Calculated properties

Sn₂PbTeO₄Br₂ in Amm2, no. 38 by HSE06 hybrid DFT → unit cell volume (20 atoms) 399.4 Å³
DyEu4Cd24 in I-43m by PBE+U → unit cell volume 1453 Å³, number of atoms in the cell 58, volume per atom 25.06 Å³
Mn₃FeC₄ in Pmm2, no. 25 by r2SCAN meta-GGA → cell volume V 79.86 Å³, number of atoms in the cell 8, volume per atom 9.983 Å³
W₃TaMo₂Al₂ in Pmm2, no. 25 by HSEsol → volume of the conventional unit cell 121.5 Å³, number of formula units Z 1
full-Heusler LuPd₂Sn by r2SCAN meta-GGA → unit cell volume 296.2 Å³, number of atoms in the cell 16
Li₂PtN in P3̄m1, no. 164 by r2SCAN meta-GGA → unit cell volume 49.76 Å³, number of atoms in the cell 4
Ag₂GaInS₄ in I4̄, no. 82 by r2SCAN meta-GGA → unit-cell volume (16 atoms) 368.2 Å³
NiAuS₂ in R3̄m, no. 166 by r2SCAN meta-GGA → unit cell volume (hexagonal axes) 211.2 Å³, number of formula units Z 3, volume per atom 17.60 Å³
C₂SiN₄ in Cc, no. 9 by GGA-PBE → volume of the conventional unit cell (28 atoms) 211.6 Å³
WNiCu in Cmmm, no. 65 by r2SCAN meta-GGA → unit cell volume 152.1 Å³, number of formula units Z 4, volume per atom 12.67 Å³
K₄ZnP₂ in R3̄m, no. 166 by r2SCAN meta-GGA → volume of the unit cell (hexagonal axes, 21 atoms) 717.2 Å³
DyGaO₃ in P6₃cm, no. 185 by r2SCAN meta-GGA → unit-cell volume (Z = 6) 368.1 Å³
Ir2PdNiSi4 in Pm by DFT-LDA → cell volume V 107.9 Å³, number of atoms in the cell 8
Co₃Ag₆Sn₂Bi in P3m1, no. 156 by r2SCAN meta-GGA → volume of the conventional unit cell 213.4 Å³, number of formula units Z 1
Sc₂Rh₄TlAl in P4/mmm, no. 123 by MACE-MPA-0 (machine-learned potential) → volume of the conventional unit cell 129.1 Å³, number of formula units Z 1
TiNbSi₂ in C2/m, no. 12 by MS-B86bl → conventional cell volume (Z = 2) 121.9 Å³
alpha-GeSe in Pnma, no. 62 by BEEF-vdW → unit cell volume 210.5 Å³, number of atoms in the cell 8
W₃MoCu₂Al₁₀ in P4/mmm, no. 123 by EAM (force field) → conventional cell volume (16 atoms) 258.2 Å³
NaPSe₃ in P1̄, no. 2 by GGA-PBEsol → cell volume 251.4 Å³, number of formula units Z 2, volume per atom 25.14 Å³
Sc6Mg2CS in Fm-3m by r2SCAN meta-GGA → unit cell volume 856.8 Å³, number of atoms in the cell 40
Sc3S2 in R-3c by GGA-PBEsol → unit cell volume (hexagonal axes, Z = 6) 577.9 Å³, volume per atom 19.26 Å³
La₂Cu₄GeSb₃ in P4̄m2, no. 115 by mBEEF → unit cell volume 205.1 Å³, number of atoms in the cell 10, volume per atom 20.51 Å³
PbPtWO6 in P312 by GGA-PBEsol → volume of the unit cell (9 atoms) 126.5 Å³, volume per atom 14.06 Å³
BaCaF₄ in Cmc2₁, no. 36 by PET-MAD-S 1.6 (machine-learned potential) → cell volume 421.8 Å³, number of formula units Z 4
LiCaAlF₆ (LiCAF) by B3LYP → cell volume (18 atoms) 214.2 Å³, volume per atom 11.90 Å³
LuMn₂Ge₂ in I4/mmm, no. 139 by PET-OMat-S (machine-learned potential) → conventional cell volume (Z = 2) 163.1 Å³, volume per atom 16.31 Å³
NiWO4 in P2/c by r2SCAN meta-GGA (remark: not the ground state) → conventional cell volume (12 atoms) 127.2 Å³
TaAu₅ in C2/m, no. 12 by GGA-PBEsol → unit cell volume 205.3 Å³, number of atoms in the cell 12
CdHg₂Te₃ in Cmc2₁, no. 36 by DFT-LDA → unit cell volume (24 atoms) 807.2 Å³
Mo2Ru4AgAl in R-3m by r2SCAN meta-GGA → unit-cell volume (hexagonal axes) 346.8 Å³, number of atoms in the cell 24, volume per atom 14.45 Å³
FeCoB in Fmmm, no. 69 by GGA-PBEsol → unit cell volume 204.2 Å³, number of atoms in the cell 24
SrSnTeO₆ in P312, no. 149 by PBE0-1/3 → cell volume 129.8 Å³, number of atoms in the cell 9